Computed values

Crystal, Space group, System, Functional, Migration barrier in all three directions [eV]
Ba2Nb5O9, P4/mmm, "O migration by the vacancy mechanism, path: the easiest that leads in all three directions", r2SCAN on a learned potential's paths, 3.14
Ti8C5, R-3m, "Ti vacancy (V(Ti)) diffusion, path: the easiest that leads in all three directions", r2SCAN on a learned potential's paths, 3.95
ZrO2, P42/nmc, "O migration by the vacancy mechanism, charge: -2, path: the easiest that leads in all three directions", r2SCAN on a learned potential's paths, 0.78
sellaite (MgF2), -, "F(i) migration, ion charge: -1, path: the easiest that leads in all three directions", r2SCAN on a learned potential's paths, 0.01